Simulation summary

According to r2SCAN meta-GGA, hexagonal Mg₂Pd₆Te (P6̄2m, no. 189) has an E_hull of 102 meV atom⁻¹, an atomization energy per atom of 3.80 eV per atom, a density of states at the Fermi level of 0.27 per eV per atom, a band-structure Sommerfeld coefficient γ_band of 5.76 mJ/(mol K²), a ρ_calc of 9.25 g cm⁻³ and a spin-orbit-corrected formation energy per atom of -0.422 eV per atom.
At the r2SCAN meta-GGA level, monoclinic LaNbO₄ (P2/c, no. 13) shows a constant-volume heat capacity at 50 K of 18.6 J/(mol K), a constant-volume heat capacity at 100 K of 51.0 J/(mol K), a constant-volume heat capacity at 200 K of 94.2 J/(mol K), a constant-volume heat capacity at 298 K of 116.4 J/(mol K), a constant-volume heat capacity at 600 K of 139.2 J/(mol K) and a constant-volume heat capacity at 1000 K of 145.8 J/(mol K).